{"formula": "trigonal GeSb₄Te₄", "sg": "P3̄m1", "xc": "r2SCAN+D4", "magnetic moment per formula unit [μB]": 0.00}